Simulation summary

YCu2Al3 (space group P6/mmm) was studied in r²SCAN, where its rigidity modulus equals 78.5 GPa, its Young's modulus of elasticity equals 190 GPa, its Poisson's ratio ν equals 0.21, its volumetric mass density equals 5.00 g/cc, its incompressibility K equals 108 GPa and its universal anisotropy factor A_U equals 0.06.
Within r2SCAN+rVV10, TlCdBr₃ (space group Pnma) is found to have a rigidity modulus of 11.3 GPa, a Young's modulus of elasticity of 29.9 GPa, a Poisson's ratio ν of 0.32, a volumetric mass density of 6.28 g/cc, an incompressibility K of 27.0 GPa and a universal anisotropy factor A_U of 0.52.
Within r²SCAN, Dy₂NiSn₆ (space group Cmmm) is found to have a rigidity modulus of 44.2 GPa, a Young's modulus of elasticity of 110 GPa, a Poisson's ratio ν of 0.24, a volumetric mass density of 8.42 g/cc, an incompressibility K of 69.2 GPa and a universal anisotropy factor A_U of 0.22.
Sc₃PS₂ (space group Immm) was studied in r²SCAN, where its rigidity modulus equals 66.5 GPa, its Young's modulus of elasticity equals 164 GPa, its Poisson's ratio ν equals 0.23, its volumetric mass density equals 3.52 g/cc, its incompressibility K equals 103 GPa and its universal anisotropy factor A_U equals 0.56.
Within r²SCAN, YbMnSi (space group Pnma) is found to have a rigidity modulus of 51.5 GPa, a Young's modulus of elasticity of 123 GPa, a Poisson's ratio ν of 0.20, a volumetric mass density of 7.41 g/cc, an incompressibility K of 67.2 GPa and a universal anisotropy factor A_U of 0.54.
Within r2SCAN+rVV10, Ag2CdI4 (space group I-42m) is found to have a rigidity modulus of 5.2 GPa, a Young's modulus of elasticity of 14.2 GPa, a Poisson's ratio ν of 0.37, a volumetric mass density of 5.41 g/cc, an incompressibility K of 18.1 GPa and a universal anisotropy factor A_U of 1.5.
Ba₂Cd₃Bi₄ (space group Cmce) was studied in r2SCAN+rVV10, where its rigidity modulus equals 19.3 GPa, its Young's modulus of elasticity equals 50.1 GPa, its Poisson's ratio ν equals 0.30, its volumetric mass density equals 8.49 g/cc and its incompressibility K equals 41.4 GPa.
Within r²SCAN, CuAu8Zn2 (space group C2/m) is found to have a rigidity modulus of 20.9 GPa, a Young's modulus of elasticity of 59.8 GPa, a Poisson's ratio ν of 0.43, a volumetric mass density of 16.3 g/cc, an incompressibility K of 143 GPa and a universal anisotropy factor A_U of 2.3.
Be₂(BO₃)F (space group R-3c) was studied in r²SCAN, where its rigidity modulus equals 57 GPa and its Young's modulus of elasticity equals 149 GPa.
MgSn(SO₄)₂ (space group C2/m) was studied in r²SCAN, where its rigidity modulus equals 33.1 GPa, its Young's modulus of elasticity equals 83.9 GPa, its Poisson's ratio ν equals 0.27, its volumetric mass density equals 3.55 g/cc, its incompressibility K equals 54.2 GPa and its universal anisotropy factor A_U equals 0.82.
cesium tetrathioantimonate (Cs₃SbS₄) (space group Pnma) was studied in r2SCAN+rVV10, where its rigidity modulus equals 7.5 GPa, its Young's modulus of elasticity equals 19.6 GPa, its Poisson's ratio ν equals 0.31, its volumetric mass density equals 3.77 g/cc, its incompressibility K equals 17.3 GPa and its universal anisotropy factor A_U equals 0.12.
Within r²SCAN, LaTi₂Pt₂ (space group I4/mmm) is found to have a rigidity modulus of 39.2 GPa, a Young's modulus of elasticity of 107 GPa, a Poisson's ratio ν of 0.36, a volumetric mass density of 10 g/cc, an incompressibility K of 127 GPa and a universal anisotropy factor A_U of 0.25.
YRu₄B₄ (space group P4₂/n) was studied in r²SCAN, where its rigidity modulus equals 88.6 GPa, its Young's modulus of elasticity equals 237 GPa, its Poisson's ratio ν equals 0.34, its volumetric mass density equals 8.06 g/cc, its incompressibility K equals 244 GPa and its universal anisotropy factor A_U equals 0.68.
Within r²SCAN, Ca2NiB10 (space group Pbam) is found to have a rigidity modulus of 125 GPa, a Young's modulus of elasticity of 299 GPa, a Poisson's ratio ν of 0.20, a volumetric mass density of 3.17 g/cc, an incompressibility K of 166 GPa and a universal anisotropy factor A_U of 0.75.
Within r²SCAN, Ba₂AgO₃ (space group Immm) is found to have a rigidity modulus of 39.6 GPa, a Young's modulus of elasticity of 103 GPa, a Poisson's ratio ν of 0.30, a volumetric mass density of 6.55 g/cc, an incompressibility K of 83.2 GPa and a universal anisotropy factor A_U of 0.52.
Mg₈Al₁₆O₃₁ (space group R3m) was studied in r²SCAN, where its rigidity modulus equals 108 GPa and its Young's modulus of elasticity equals 271 GPa.
Within r2SCAN+rVV10, MnSbO (space group P4/nmm) is found to have a rigidity modulus of 26.6 GPa, a Young's modulus of elasticity of 70.2 GPa, a Poisson's ratio ν of 0.32, a volumetric mass density of 5.50 g/cc, an incompressibility K of 44.2 GPa and a universal anisotropy factor A_U of 5.6.
Within r²SCAN, MgInAlSiO₆ (space group R3) is found to have a rigidity modulus of 125 GPa and a Young's modulus of elasticity of 313 GPa.
Within r²SCAN, LaZn₂NbN₄ (space group I-42m) is found to have a rigidity modulus of 47 GPa and a Young's modulus of elasticity of 125 GPa.
Within r²SCAN, Mg₂Ni₆B (space group Fm-3m) is found to have a rigidity modulus of 65 GPa and a Young's modulus of elasticity of 172 GPa.
NbAlB₃ (space group Cmcm) was studied in r²SCAN, where its rigidity modulus equals 146 GPa, its Young's modulus of elasticity equals 363 GPa, its Poisson's ratio ν equals 0.24, its volumetric mass density equals 5.31 g/cc, its incompressibility K equals 227 GPa and its universal anisotropy factor A_U equals 0.73.
diuranium oxide phosphate (U₂O(PO₄)₂) (space group Cmce) was studied in r2SCAN+U, where its rigidity modulus equals 36.5 GPa, its Young's modulus of elasticity equals 100 GPa, its Poisson's ratio ν equals 0.37, its volumetric mass density equals 5.51 g/cc, its incompressibility K equals 131 GPa and its universal anisotropy factor A_U equals 1.4.
Within r²SCAN, Y₂Ag₃Zn (space group Pmm2) is found to have a rigidity modulus of 20.7 GPa, a Young's modulus of elasticity of 56.7 GPa, a Poisson's ratio ν of 0.37, a volumetric mass density of 7.31 g/cc, an incompressibility K of 65.9 GPa and a universal anisotropy factor A_U of 0.47.
wurtzite-stannite Ag₂HgSnS₄ was studied in r2SCAN+rVV10, where its rigidity modulus equals 12.2 GPa, its Young's modulus of elasticity equals 34.3 GPa, its Poisson's ratio ν equals 0.40, its volumetric mass density equals 5.67 g/cc, its incompressibility K equals 58.3 GPa and its universal anisotropy factor A_U equals 0.43. Experimentally, Ag2HgSnS4 (orthorhombic) has a density of 5.774 g/cm³ (calculated from lattice parameters, X-ray).
Cu₂InBSe₄ (space group I-42m) was studied in r²SCAN, where its rigidity modulus equals 33 GPa and its Young's modulus of elasticity equals 87 GPa.
Within r2SCAN+rVV10, Pm3Yb3TlPbN2 (space group R-3m) is found to have a rigidity modulus of 59.2 GPa and a Young's modulus of elasticity of 142 GPa.
pyrite-type platinum diantimonide was studied in r²SCAN, where its rigidity modulus equals 69 GPa and its Young's modulus of elasticity equals 174 GPa.
Ni₃Cu₂Ga (space group Cmmm) was studied in r²SCAN, where its rigidity modulus equals 65 GPa and its Young's modulus of elasticity equals 176 GPa.
Within r²SCAN, Zn₃N₄Se (space group Pmn2₁) is found to have a rigidity modulus of 81.4 GPa and a Young's modulus of elasticity of 209 GPa.
Mo3Zn3N (space group Fd-3m) was studied in r²SCAN, where its rigidity modulus equals 124 GPa, its Young's modulus of elasticity equals 316 GPa, its Poisson's ratio ν equals 0.27, its volumetric mass density equals 9.28 g/cc, its incompressibility K equals 233 GPa and its universal anisotropy factor A_U equals 0.00.
Within r2SCAN+rVV10, Li3Mg2Sn3 (space group Immm) is found to have a rigidity modulus of 22 GPa and a Young's modulus of elasticity of 55 GPa.
AgTaNbS₄ (space group P3m1) was studied in r2SCAN+rVV10, where its rigidity modulus equals 31.7 GPa, its Young's modulus of elasticity equals 82.1 GPa, its Poisson's ratio ν equals 0.30, its volumetric mass density equals 6.46 g/cc, its incompressibility K equals 63.1 GPa and its universal anisotropy factor A_U equals 4.7.